DFT results

formula	space group	functional	hole Fröhlich polaron binding energy [meV]	electron polaron binding energy (Fröhlich model) [meV]
monoclinic Ba2ZnO3	C2/c	r²SCAN	333	101